Computed values

With r2SCAN+rVV10, we obtain for Ag₂ZnI₄ (space group Pmn2₁, orthorhombic) an energy above hull of 7 meV/atom, a cohesive energy of 2.41 eV/atom, a density of 5.38 g/cm³ and a formation energy with spin-orbit coupling of -0.419 eV/atom. With r2SCAN+SOC, we obtain for C₁₃H₁₃BrF₃NO₅ (space group P-1, triclinic) a valence spin splitting of 0.00 meV, a valence spin splitting coefficient α of 0.00 eV Å, a conduction spin splitting of 0.00 meV and a conduction spin splitting coefficient α of 0.00 eV Å. With r2SCAN meta-GGA, we obtain for the (10-11) facet of ilmenite AgBiO₃ (outermost layer half a layer of Ag, subsurface O) a mean surface energy of 0.70 J/m² and a mean tensile surface stress averaged over directions of 0.8 N/m. With DFT (PBEsol), we obtain for ordered Mg₀.₂Hg₀.₆Zn₀.₂Te (space group R3m, rhombohedral) (remark: without LO-TO splitting) a top optical phonon of 258 cm-1. Calculations on MoZn (space group I4/mmm, tetragonal) with r2SCAN meta-GGA yield an absorption of a small sphere in water (400 to 700 nm) of 11 μm²/μm³ and an absorption of a small sphere in water (700 to 1350 nm) of 4.2 μm²/μm³. With r2SCAN meta-GGA, we obtain for La₅SnSi₂ (space group I4/mcm, tetragonal) a bulk modulus of 49 GPa. With r2SCAN+rVV10, we obtain for the (100) facet of Ba₄Bi₂Te (space group I-42d, tetragonal) (remark: may be polar) a surface energy of 0.70 J/m2. With r2SCAN meta-GGA, we obtain for Rb₄TlBr₅ (space group I4, tetragonal) a bulk modulus of 15 GPa. Calculations on ZnY₃N (space group Pmmm, orthorhombic) (lattice fixed to that of MgY₃N) with r2SCAN meta-GGA yield a lowest optical phonon at the zone centre (negative if imaginary) of 59.84 cm⁻¹. With r2SCAN meta-GGA, we obtain for Mg₃Pd₄Ga₄ (space group Immm, orthorhombic) a mean Bader basin volume (Mg) of 6.1 Å³, a mean Bader basin volume (Pd) of 24.5 Å³ and a mean Bader basin volume (Ga) of 16.9 Å³. Calculations on TcPO₅ (space group C2/c, monoclinic) with r2SCAN meta-GGA yield an electron mass (at 32° from [10−1]) of 2.7 m_e, an electron mass (along b) of 4.2 m_e and an electron mass (at 12° from [101]) of 5.8 m_e. Calculations on K₂Hg(BrO₃)₂(NO₃)₂ (space group Pnnm, orthorhombic) with r2SCAN meta-GGA yield a highest NQR line (N) of 0.114 MHz, a field gradient Vzz (Br) of -44.5 ×10²¹ V/m², a field gradient's asymmetry (Br) of 0.05, a quadrupole coupling size (Br) of 332 MHz and a highest NQR line (Br) of 166 MHz. Calculations on La₂ZnNiSb₂ (space group P-6m2, hexagonal) with PBEsol+DMFT yield a theoretical band gap of 0.00 eV. With r2SCAN+SOC, we obtain for Rb₂Al₂O(OH)₆ (space group Aea2, orthorhombic) a valence spin splitting of 0.00 meV and a conduction spin splitting of 0.00 meV. With r2SCAN shifted to the HSE06 gap+SOC, we obtain for CsPaB₂O₆ (space group Pmn2₁, orthorhombic) a refractive index at long wavelengths of 1.67, an electronic permittivity of 2.80, a refractive index at 589 nm of 1.70, a birefringence at long wavelengths of 0.025, a birefringence at 589 nm of 0.028 and a Abbe number of 46. Calculations on Ag₃TaBr₂Cl₆ (space group C2/m, monoclinic) with r2SCAN+SOC yield a valence spin splitting of 0.00 meV, a valence spin splitting coefficient α of 0.00 eV Å, a conduction spin splitting of 0.00 meV and a conduction spin splitting coefficient α of 0.00 eV Å. With r2SCAN+U, we obtain for Ca₂CrWO₆ (space group P-1, triclinic) a nearest neighbours (W–O) of 1.91 Å, a nearest neighbours (Cr–O) of 1.94 Å and a nearest neighbours (Ca–O) of 2.31 Å. With r2SCAN meta-GGA, we obtain for SrLaMg₂Co (space group P4/mmm, tetragonal) a net moment of 0.00 μB/atom. With r2SCAN meta-GGA, we obtain for TiCrB3 (space group Cmcm) a net moment of 0.00 μB/atom. With r2SCAN meta-GGA, we obtain for Ba₃PtZn₃ (space group C2/m, monoclinic) an electrons per atom (filled shells, Ba 5p) of 6.0, a band centre from the Fermi level (filled shells, Ba 5p) of -14.21 eV, an electrons per atom (filled shells, Pt 5d) of 9.5, a band centre from the Fermi level (filled shells, Pt 5d) of -3.03 eV, an electrons per atom (filled shells, Zn 3d) of 10 and a band centre from the Fermi level (filled shells, Zn 3d) of -7.37 eV. With HSE06 hybrid DFT, we obtain for TlFe(BO₃)₂ (space group R-3, rhombohedral) an energy of formation of -1.85 eV/atom. Calculations on ordered K₁.₅Na₀.₅MoO₄ (space group C2/c, monoclinic) with r2SCAN meta-GGA yield a mean electron mass of 5.30 m_e. Calculations on KCaAsS₄ (space group P2₁/m, monoclinic) with r2SCAN+rVV10 yield an electron density of states mass of 1.0 m_e, an effective density of conduction states at 300 K of 2.7e+19 per cm³, a distance to the next conduction band of 0.14 eV, a hole mass of 1.4 m_e, a hole density of states mass of 2.1 m_e and an effective density of valence states at 300 K of 7.7e+19 per cm³. Calculations on TaMoN₂ (space group Pmma, orthorhombic) with DFT (PBEsol) yield a lowest optical phonon at the zone centre (negative if imaginary) of 103.2 cm⁻¹, an electron-phonon coupling constant λ of 0.854 and an electrons' mean free path at 300 K of 3.829 nm.